- ordered MoSn0.5Si0.5 (R3m): PET-OMat-S (machine-learned potential) stiffness matrix element C44 87.94 GPa, ν (Hill average) 0.341, v_L (polycrystal) 5.356 km s⁻¹, shear sound speed (polycrystalline) 2.629 km s⁻¹, Θ_D (elastic) 342.4 K
- TlCoMnS3 (P21/m): r2SCAN shifted to the HSE06 gap n(0) 3.07, electronic part of the relative permittivity (ε_el) 9.43, index of refraction at 589 nm 3.00, static electronic birefringence 0.476, optical anisotropy Δn (589 nm) 1.675, energy at which direct absorption first reaches 1 per micrometre 1.36 eV